compound, symmetry, theory, dNN(Th–Te) [Å], dNN(Na–Te) [Å], dNN(Tl–Te) [Å]
Na3 Te6 Th2 Tl1, "C2/m, No. 12", r2SCAN+rVV10, 2.97, 3.15, 3.36